Cr$_{2}$MnV (F-43m, no. 216) was studied in DFT (r2SCAN), where its energy of formation equals -0.08 eV per atom.

Within DFT (r2SCAN), SnTi$_{3}$ (Pmmn, no. 59) is found to have an energy of formation of -0.32 eV per atom.